## TiCaO3 (#14)
r²SCAN results
upper limit of the phonon spectrum: 832 cm⁻¹
highest LO phonon frequency at Γ: 832 cm⁻¹
average phonon frequency ⟨ω⟩: 369 cm⁻¹
TD derived from the average phonon frequency: 708 K
max. phononic bandgap width: 37 cm⁻¹
ZPE: 68.6 meV/atom
experiment: TiCaO3 (Pnma): Debye temperature = 750 K (calorimetric, from low-temperature heat capacity)

## La2YAgS5 (Cmc21)
r²SCAN results
upper limit of the phonon spectrum: 339 cm⁻¹
highest LO phonon frequency at Γ: 339 cm⁻¹
average phonon frequency ⟨ω⟩: 171 cm⁻¹
TD derived from the average phonon frequency: 329 K
max. phononic bandgap width: 0 cm⁻¹
ZPE: 31.8 meV/atom

## Np2Se5 (P42/nmc)
r²SCAN results
upper limit of the phonon spectrum: 177 cm⁻¹
average phonon frequency ⟨ω⟩: 115 cm⁻¹
TD derived from the average phonon frequency: 220 K
max. phononic bandgap width: 0 cm⁻¹
ZPE: 21.3 meV/atom
specific heat at constant volume at 298 K: 0.195 J/g·K

## Ho2SiO4Se (#57)
r²SCAN results
upper limit of the phonon spectrum: 1012 cm⁻¹
highest LO phonon frequency at Γ: 1004 cm⁻¹
average phonon frequency ⟨ω⟩: 369 cm⁻¹
TD derived from the average phonon frequency: 708 K
max. phononic bandgap width: 236 cm⁻¹
ZPE: 68.6 meV/atom

## GaTi2C MAX phase (#194)
r²SCAN results
upper limit of the phonon spectrum: 680 cm⁻¹
average phonon frequency ⟨ω⟩: 328 cm⁻¹
TD derived from the average phonon frequency: 629 K
max. phononic bandgap width: 177 cm⁻¹
ZPE: 60.9 meV/atom
specific heat at constant volume at 298 K: 0.446 J/g·K

## In5Bi3S12 (#12)
r²SCAN results
upper limit of the phonon spectrum: 339 cm⁻¹
highest LO phonon frequency at Γ: 339 cm⁻¹
average phonon frequency ⟨ω⟩: 174 cm⁻¹
TD derived from the average phonon frequency: 334 K
max. phononic bandgap width: 0 cm⁻¹
ZPE: 32.3 meV/atom

## La6O8Se (R-3)
r²SCAN results
upper limit of the phonon spectrum: 524 cm⁻¹
highest LO phonon frequency at Γ: 523 cm⁻¹
average phonon frequency ⟨ω⟩: 236 cm⁻¹
TD derived from the average phonon frequency: 452 K
max. phononic bandgap width: 7 cm⁻¹
ZPE: 43.8 meV/atom

## CuSmCaO3Cl (#129)
r²SCAN results
upper limit of the phonon spectrum: 625 cm⁻¹
highest LO phonon frequency at Γ: 625 cm⁻¹
average phonon frequency ⟨ω⟩: 267 cm⁻¹
TD derived from the average phonon frequency: 512 K
max. phononic bandgap width: 0 cm⁻¹
ZPE: 49.6 meV/atom

## MnLa2SbO7 (#74)
r2SCAN+U results
remark: has imaginary modes; may be too low, without LO-TO splitting
upper limit of the phonon spectrum: 709 cm⁻¹

## AgMgRuF6 (P-31c)
r²SCAN results
upper limit of the phonon spectrum: 560 cm⁻¹
highest LO phonon frequency at Γ: 560 cm⁻¹
average phonon frequency ⟨ω⟩: 268 cm⁻¹
TD derived from the average phonon frequency: 513 K
max. phononic bandgap width: 19 cm⁻¹
ZPE: 49.8 meV/atom

## SrAl2S4 (Fddd)
r²SCAN results
upper limit of the phonon spectrum: 530 cm⁻¹
average phonon frequency ⟨ω⟩: 252 cm⁻¹
TD derived from the average phonon frequency: 483 K
max. phononic bandgap width: 36 cm⁻¹
ZPE: 46.8 meV/atom
specific heat at constant volume at 298 K: 0.559 J/g·K

## c-In2O3
r²SCAN results
upper limit of the phonon spectrum: 623 cm⁻¹
average phonon frequency ⟨ω⟩: 328 cm⁻¹
TD derived from the average phonon frequency: 629 K
max. phononic bandgap width: 30 cm⁻¹
ZPE: 60.9 meV/atom
specific heat at constant volume at 298 K: 0.357 J/g·K